{"formula": "Hf4N", "sg": "Cmce", "case": "(010) surface", "xc": "r²SCAN+rVV10", "electron work function [eV]": 3.55}
{"formula": "Zn6MgS7", "sg": "R3m, No. 160", "xc": "GGA-PBEsol", "lowest ω_opt(Γ) (< 0 if imaginary) [cm^-1]": 32.96, "Tr(κL)/3 at 300 K [W m-1 K-1]": 20.29, "κL perpendicular to c at 300 K [W m-1 K-1]": 22.30, "average lattice thermal conductivity of the isotopically pure crystal at 300 K [W m-1 K-1]": 21.63}
{"formula": "Hg2(AsO4)F", "sg": "C2/c", "case": "Mo on As's site", "xc": "HSE", "charge-state transition level (0/+1) referenced to the VBM [eV]": 2.18, "donor ionization energy (0/+1) [eV]": 0.03}
{"formula": "GaNi2Ca", "sg": "P63/mmc, No. 194", "xc": "r²SCAN", "volume [Å³ per atom]": 17.8}
{"formula": "Mg4Si2O7(OH)2·H2O", "sg": "Imm2, No. 44", "xc": "HSE", "calculated minimum direct band gap [eV]": 6.52}
{"formula": "Ni2ZrSi2", "sg": "I4/mmm, No. 139", "case": "Ru_Si defect, 1 of 10 replaced", "xc": "OFR2", "remark": "doubtful: it includes the strain energy of another functional's geometry", "substitutional energy [eV]": 2.61}
{"formula": "cinnabar-type HgTe", "case": "Li_Hg defect", "xc": "DD-RSH-CAM", "remark": "further charges may be stable", "charge-state transition level (−1/+1) referenced to the VBM [eV]": 0.11, "charge-state transition level (−1/+1) under the CBM [eV]": 0.83}
{"formula": "cubic Dy2O3", "case": "B_O defect", "xc": "DD-RSH-CAM", "remark": "further charges may be stable", "zero-phonon line energy E_ZPL for capture of a hole by the defect with charge +2 [eV]": 4.67, "lattice relaxation energy for hole capture by the +2 charge state [eV]": 0.94, "mean phonon energy Eph for capture of a hole by the +2 charge state [meV]": 57, "Huang–Rhys factor S (lower bound, hole capture, q = +2)": 16.5, "ΔEb (classical, nonradiative hole capture, q = +2) [eV]": 3.68, "Eem (radiative h⁺ capture, initial charge +2) [eV]": 3.73}